Calculated properties

* Co6CrMn5 [Immm]: r²SCAN formation energy -0.09 eV per atom
* CdSe7Y4 [Cm]: GGA-PBEsol lowest optical phonon at the zone centre (negative if imaginary) 43.84 cm⁻¹
* P63/mmc Ta2AlC(0001) on Pnma SrSnO3(001): r2SCAN+rVV10 shortest distance across 2.06 Å, interface dipole 1.05 eV
* vacancy-ordered double perovskite cesium hexabromohafnate: r2SCAN+rVV10 energy above hull 0.0 meV/atom, cohesive energy 3.83 eV/atom, density 4.92 g/cm³, formation energy with spin-orbit coupling -1.922 eV/atom [experiment: formation enthalpy = -1793 kJ/mol, or -2.065 eV/atom (298 K)]
* C16H16N4O6S2 [P-1]: r2SCAN+rVV10 field gradient Vzz (S) 1.02 ×10²¹ V/m², field gradient's asymmetry (S) 0.82, quadrupole coupling size (S) 1.71 MHz, highest NQR line (S) 0.944 MHz
* Ga4AlBN6 [R3], +2% uniaxial strain along [0001], other dimensions held: GGA-PBEsol (remark: without LO-TO splitting) highest zone-center phonon frequency 757 cm⁻¹
* TiVZn4 [P4/mmm]: MACE-MPA-0 (machine-learned potential) volume 14.4 Å³ per atom
* ordered Hg0.5Zn0.5Te0.25S0.75 [Cm]: r²SCAN formation energy -0.50 eV per atom
* N21Sc8Ti10 [C2/m]: r²SCAN formation energy -1.82 eV per atom
* Mo5Ta3 [Im-3m]: r²SCAN formation energy -0.17 eV per atom
* Co3Ni2Pt [P2/m]: EAM (force field) lowest optical phonon at the zone centre (negative if imaginary) 85.85 cm⁻¹
* RuS6V3 [P6_322]: r²SCAN plasma frequency 0.53 eV, rms Fermi velocity 1.10 ×10⁵ m/s, resistivity times mean free path 213 ×10⁻¹⁶ Ω m², lowest plasma frequency 0.50 eV, highest plasma frequency 0.59 eV, resistivity times mean free path along best axis 180 ×10⁻¹⁶ Ω m²
* Sr2TiTaO6 [P-1]: r2SCAN+U sizes of spin moments (with spin-orbit coupling, Ti) 0.64 μB
* Li5O5Ta [C2/m], at 300 K: r²SCAN cubic forces at classical thermal displacements percent of harmonic 17, four phonon percent of heat carrying phonons scattering 14, tunnelling percent of conductivity 13
* Au2PdZn [P4/mmm]: r²SCAN density of states within about 0.2 eV of the Fermi level 0.302 states/eV per atom
* In3Ga4AlSb8 [Pm], neutral In interstitial, 32-atom cell: r²SCAN largest shift of a host atom 2.850 Å